1. NbVO$_5$ (niobium vanadium oxide) (Pmn2$_1$): DFT (r2SCAN) electronic contribution to the dielectric constant 5.10
2. lead hafnate (PbHfO$_3$) (R3m): DFT (r2SCAN) electronic contribution to the dielectric constant 5.37, min ω$_{opt}$(Γ) 71 cm^-1, frequency of the highest optical mode at the Γ point (LO–TO splitting included) 677 cm^-1, average frequency of the IR-active modes 90 cm^-1